First-principles data

| Crystal | Space group | Functional | Remark | Result |
|---|---|---|---|---|
| Hf₆Ru₅Rh | #71 | r2SCAN | - | resistivity times mean free path along worst axis 20.8 ×10⁻¹⁶ Ω m² |
| La2PdAgAs2O2 | P-4m2 | r2SCAN | - | electrons per atom (filled shells, Ag 4d) 9.7; band centre from the Fermi level (filled shells, Ag 4d) -5.27 eV; electrons per atom (filled shells, As 4s) 1.7; band centre from the Fermi level (filled shells, As 4s) -11.23 eV; electrons per atom (filled shells, As 4p) 3.8; band centre from the Fermi level (filled shells, As 4p) -3.03 eV |
| Zr₃TaC₂N₂ | #166 | PET-OMat-S (machine-learned potential) | without LO-TO splitting | highest zone-center phonon 640 cm-1 |
| YFe₂Si₂B | #123 | r2SCAN | - | site moments (Y) 0.03 μB; site moments (Fe) 1.70 μB; site moments (Si) -0.06 μB; site moments (B) -0.12 μB |